DFT results

triclinic C16H17ClN4OS (space group P-1) / r2SCAN+rVV10 / unit cell volume (Z = 2) 792.8 Å³ / volume per atom 9.910 Å³
tetragonal W2Mo (space group I4/mmm) / EAM (force field) / unit cell volume 95.33 Å³ / number of formula units Z 2 / volume per atom 15.89 Å³
cubic ZrRh3B (space group Pm-3m) / MACE-MPA-0 (machine-learned potential) / volume of the unit cell 70.63 Å³ / number of formula units Z 1
chalcopyrite copper indium diselenide (space group I-42d) / DFT-PBEsol / unit-cell volume (Z = 4) 385.1 Å³
IrSi3 (space group P63mc) / optB88-vdW / unit-cell volume (8 atoms) 129.0 Å³
trigonal ordered Sn1.5Si0.5C (space group P3m1) / rVV10 / unit-cell volume (6 atoms) 118.7 Å³
LaAc4N5 (space group I4) / DFT-r2SCAN / unit cell volume 417.8 Å³ / number of atoms in the cell 20
monoclinic ZrH2S2 (space group C2/m) / PET-OMAD-S+D3(BJ) (machine-learned potential) / volume of the unit cell (Z = 2) 168.9 Å³ / volume per atom 16.89 Å³
rock-salt potassium iodide / DFT-PBEsol / volume of the conventional unit cell (Z = 4) 341.8 Å³
orthorhombic TaWSi4 (space group Cmmm) / DFT-PBEsol / unit cell volume (Z = 2) 166.3 Å³
monoclinic In2Ge2Te7 (space group C2/m) / MACE-MPA-0 (machine-learned potential) / cell volume (Z = 2) 844.1 Å³
SmCdGa (space group P-62m) / DFT-r2SCAN / unit-cell volume 205.9 Å³ / number of formula units Z 3 / volume per atom 22.88 Å³
AgMoF8 (space group P21) / r2SCAN+U / cell volume 332.6 Å³ / number of atoms in the cell 20
Tl2CrBr4 (space group Cmce) / r2SCAN+rVV10 / unit cell volume 876.7 Å³ / number of atoms in the cell 28
TaTiNbMo3 (space group Cm) / PET-MAD-S 1.6 (machine-learned potential) / volume of the conventional unit cell (12 atoms) 199.4 Å³ / volume per atom 16.62 Å³
triclinic C10H21Cl2N3OPt (space group P-1) / r2SCAN+rVV10 / unit cell volume (76 atoms) 675.6 Å³
hexagonal RbAg3Cd2 (space group P6/mmm) / DFT-r2SCAN / cell volume V (Z = 1) 145.6 Å³
hexagonal silica (space group P6222) / BLYP / conventional cell volume (Z = 3) 127.9 Å³ / volume per atom 14.21 Å³
orthorhombic ZnFeF4 (space group Cmmm) / r2SCAN+U / unit-cell volume (12 atoms) 142.6 Å³
AgCa2GaSe4 (space group I-42m) / DFT-HSE06 / volume of the unit cell (16 atoms) 484.8 Å³
tetragonal W9As (space group P4/nmm) / DFT-r2SCAN / unit cell volume (20 atoms) 327.6 Å³
monoclinic RuWO4N (space group Cc) / r2SCAN+rVV10 / cell volume 315.0 Å³ / number of atoms in the cell 28 / volume per atom 11.25 Å³
orthorhombic TaIrS4 (space group Pmn21) / r2SCAN+rVV10 / volume of the unit cell 464.2 Å³ / number of atoms in the cell 24 / volume per atom 19.34 Å³
In2Al4AsPSb4 (space group Cm) / DFT-r2SCAN / cell volume 685.9 Å³ / number of atoms in the cell 24 / volume per atom 28.58 Å³
spinel cadmium indate / revPBE / volume of the unit cell 826.0 Å³ / number of atoms in the cell 56 / volume per atom 14.75 Å³
hexagonal LaRh3Be2 (space group P6/mmm) / DFT-r2SCAN / unit cell volume 88.02 Å³ / number of formula units Z 1 / volume per atom 14.67 Å³
orthorhombic Y2ScAu (space group Imm2) / PET-OMAD-S (machine-learned potential) / cell volume (Z = 2) 197.2 Å³
V3RuCo2Si3 (space group Imm2) / MACE-MPA-0 (machine-learned potential) / conventional cell volume 259.1 Å³ / number of formula units Z 2
cubic Sr2AlAsO6 (space group Fm-3m) / DFT-HSE06 / cell volume 426.5 Å³ / number of formula units Z 4
cubic ordered Rb0.25K0.75Si (space group P-43n) / LAK / cell volume 2040 Å³ / number of atoms in the cell 64 / volume per atom 31.88 Å³
tetragonal KBiTi2O6 (space group I-42m) / LDA+U / cell volume V (20 atoms) 228.3 Å³ / volume per atom 11.42 Å³
orthorhombic W2CoB2 (space group Immm) / DFT-PBE / volume of the unit cell 103.4 Å³ / number of formula units Z 2 / volume per atom 10.34 Å³